Calculated properties

MgInAlTe₄ (I4̄), Zn substitutional on In, growth conditions most conducive to defect formation | r²SCAN+rVV10 with HSE06 band edges (remark: further charges may be stable) | energy of defect formation with the Fermi level at the gap centre: 0.38 eV
MoCu₂B₄ (Immm) | PBEsol+DMFT | largest paramagnetic-state d-shell local moment at long times: 0.195 μ_B | instantaneous d-shell moment (maximum over sites): 1.739 μ_B | quasiparticle mass renormalisation: 1.069
Tl₃In₂Br₆ (C2/m) | r²SCAN+rVV10 | average Bader charge of Tl: 0.68 e | average Bader charge of In: 0.88 e | average Bader charge of Br: -0.64 e
CsRbLi₂S₂ (P4mm) | PBEsol | elastic modulus C13: 15.63 GPa | elastic modulus C33: 28.99 GPa | elastic modulus C44: 12.42 GPa | Poisson's ratio (Voigt–Reuss–Hill average): 0.235 | polycrystalline longitudinal sound velocity: 3.556 km/s | isotropic aggregate V_S: 2.092 km/s
lanthanum copper oxysulfide (P4/nmm), F substitutional on O | r²SCAN with HSE06 band edges | (+/0) CTL above the VBM: 2.87 eV | (+/0) CTL below the CBM: 0.02 eV
K4Te3S3 (P1) | DD-RSH-CAM with spin-orbit coupling | offset of the lowest direct gap above the band gap calculated with DD-RSH-CAM: 0.16 eV
L21-Ni₂TiAl | r²SCANh | ΔE_f: -0.65 eV atom⁻¹
I4/mmm SrO2(001) on R3m GeTe(11-20) | r²SCAN+rVV10 with HSE06 band edges | valence band offset ΔE_v (positive if lower in GeTe): -1.70 eV | conduction band offset ΔE_c (positive if lower in GeTe): 2.30 eV
SrGe₃Te₄ (Pm) | MACE-MPA-0 (machine-learned potential) | G_VRH: 12.97 GPa | modulus of elasticity (Hill average): 33.91 GPa | Poisson's ratio (Voigt–Reuss–Hill average): 0.307 | polycrystalline longitudinal sound velocity: 2.905 km/s | isotropic aggregate V_S: 1.533 km/s | θ_D from the mean sound velocity: 163.0 K
AgInGa₄ (C2/m) | r2SCAN | ⟨V_Bader⟩(Ag): 20.0 Å3 | ⟨V_Bader⟩(In): 23.3 Å3 | ⟨V_Bader⟩(Ga): 18.5 Å3
Hf2Cr3Co (C2/m) | r2SCAN | ρλ along the worst axis: 20.2 ×10⁻¹⁶ Ω m² | spin polarization of the current: 46 %
NaLiNb₂O₄ (P6̄m2), superlattice, 2/2 stacking | r2SCAN | ΔE_f: -2.59 eV atom⁻¹
Sc₄AsS₃ (R3̄m) | r2SCAN | calculated energy band gap: 0.00 eV
Co3(AsO4)2 (P-1) | r²SCAN+U | ΔE_f: -1.42 eV atom⁻¹ [lab value: Co3(AsO4)2 (phase not stated): formation enthalpy -1864.3 kJ/mol (298.15 K)]
SnSb₂Te₄ (Cmcm) | r²SCAN+rVV10 | absorption cross section per unit volume of a small sphere in water from 400 to 700 nm: 9.5 μm²/μm³ | absorption cross section per unit volume of a small sphere in water from 700 to 1350 nm: 2.0 μm²/μm³
K₃Ce₂ThS₆ (C2/m) | r²SCAN+rVV10 | maximum spin moment within an atomic sphere: 1.10 μ_B
Be₃WN₄ (Pmn2₁) | derived from r²SCAN and from AFQMC on cohesion (with the RPA's size correction) | volumetric cohesive energy from auxiliary-field quantum Monte Carlo: 0.65 eV/Å³
AuCu₂InS₄ (I4̄2m), neutral vacant Au site, 32-site supercell | r2SCAN (remark: doubtful: the average over energy may be far from the value at the Fermi level itself, and can even change the other way) | average DOS within approximately ±0.4 eV of the Fermi level: 0.632 states/eV per atom
Ti₃Cu₂ (I4/mmm) | LDA | ΔE_f: -0.09 eV atom⁻¹
Rb₃Co₂H₉ (P6₃/mmc) | r2SCAN | ⟨V_Bader⟩(Rb): 28.5 Å3 | ⟨V_Bader⟩(Co): 11.8 Å3 | ⟨V_Bader⟩(H): 10.2 Å3
Zr2ZnSi (Amm2) | r2SCAN | ρλ along the worst axis: 22.8 ×10⁻¹⁶ Ω m²
SnGeTe₃ (P3̄1m), ε_biax = -1% in the (0001) plane | LDA+SOC | average DOS within approximately ±0.2 eV of the Fermi level: 0.389 states/eV per atom
Gd3ScO6 (R-3), (21-34) surface, ending in GdO over GdO and O | r2SCAN | Gd magnetic moment (topmost sites, within atomic spheres): 6.76 μ_B
MgBeO₂ (Pmc2₁) | BLYP (remark: doubtful: it includes the strain energy of another functional's geometry) | excess enthalpy over a mechanical mixture of P63mc BeO and P63mc MgO: 81.26 meV/atom
amorphous Al38Hf37Si25 oxide | r²SCAN+rVV10 (remark: a learned potential made the glass) | mass density ρ_m: 5.370 g cm⁻³ | Young's modulus of elasticity: 118.904 GPa | average cation coordination number: 4.958 | average bond length: 1.906 Å | E_form: -3.320 eV atom⁻¹
NbW₅ (Cmmm), (1 1 0) facet, outermost layer a half layer of Nb, subsurface W | r2SCAN | electron work function: 3.90 eV
breyite (calcium metasilicate), at T = 600 K | r2SCAN | phonon frequency below which 50% of the heat is carried: 70 1/cm | phonon frequency below which 90% of the heat is carried: 263 1/cm
Ta₄W₅ (P3̄m1) | r2SCAN | elastic shear modulus: 89.7 GPa | Young's modulus of elasticity: 242 GPa | negative ratio of transverse to axial strain: 0.35 | mass per unit volume: 18.2 g cm⁻³ | incompressibility K: 264 GPa | A^U: 0.28
CeZrMoO₆ (P4₂nm) | HSE06 | size of the largest magnetic moment inside any molybdenum atomic sphere: 1.07 μ_B | size of the largest magnetic moment inside any cerium atomic sphere: 0.13 μ_B
ThBiSb (I4/mmm) | r²SCAN+rVV10 | mass per unit volume: 10.24 g cm⁻³ | signed distance to the hull of all other phases (positive above): 80 meV/atom | E_coh: 4.66 eV atom⁻¹ | density of states at the Fermi level: 0.43 per eV per atom
Cmcm ScSi(111) on R3m InGaZnO4(11-20) | r²SCAN+rVV10 (remark: this method failed a lab check: work of separation) | ideal work of separation (W_sep): 1.71 J/m2
K₃Pb₂Cl₈ (P1̄) | r²SCAN+rVV10 | ∂E_g/∂p: -61.9 meV/GPa | calculated dE_g/d ln V: 0.47 eV | calculated a_V (lowest direct gap): 0.02 eV | log-log slope of magnetic moment versus volume: 0.10 | incompressibility K: 7.5 GPa